First-principles data

Ti3Ni2Pd (space group P4/mmm) by r2SCAN → reflectance (450 nm) 46 %, reflectance (550 nm) 42 %, reflectance (633 nm) 44 %, reflectance (650 nm) 46 %
K2Li2CeSe4 (space group C2/m) by r2SCAN+rVV10 → field gradient Vzz (K) -0.48 ×10²¹ V/m², field gradient's asymmetry (K) 0.23, quadrupole coupling size (K) 0.700 MHz, highest NQR line (K) 0.353 MHz, field gradient Vzz (Li) -0.034 ×10²¹ V/m², field gradient's asymmetry (Li) 0.53
V3Se2 (space group I4/mmm) by r2SCAN+rVV10 (remark: without LO-TO splitting) → top optical phonon 372 cm⁻¹
NiPtAu (space group I4mm) by r2SCAN → energy of formation 0.00 eV per atom
Ni7Ir (space group Fm-3m), neutral vacant Ni site, site 4a at 0 0 0, Ni-rich by r2SCAN → defect formation energy 1.22 eV
Ga4Te3 (space group Pnnm) by HSE06 → calculated least direct gap 0.60 eV
Mg8Ni (space group I4/mmm) by r2SCAN → states at the Fermi level 0.35 per eV per atom
B2AsP (space group P-4m2) by HSE06 → bulk modulus 159 GPa
alpha-ZnAl2S4, F-for-S substitution, in the growth that favours it most by r2SCAN with HSE06 band edges (remark: further charges may be stable) → formation energy with Fermi level at valence band top (charge +1) -0.81 eV, formation energy with Fermi level at valence band top (charge 0) 2.46 eV, formation energy with Fermi level at valence band top (charge -1) 5.68 eV
Mg8PtZn2 (space group C2/m) by r2SCAN → field gradient Vzz (Zn) 2.06 ×10²¹ V/m², field gradient's asymmetry (Zn) 0.64, quadrupole coupling size (Zn) 6.06 MHz, highest NQR line (Zn) 1.70 MHz
(010)-oriented CaTiN2 surface (space group Pmmn), outermost layer CaTiN2, subsurface CaTiN2, from the bulk band edges by r2SCAN → surface electron affinity 2.85 eV
HfS3 (space group Cmcm), electrons by HSE06 + SOC → highest power factor over relaxation time (300 K) 7.3 ×10¹⁰ W/(m K² s), highest power factor over relaxation time (600 K) 16 ×10¹⁰ W/(m K² s), highest power factor over relaxation time (900 K) 32 ×10¹⁰ W/(m K² s)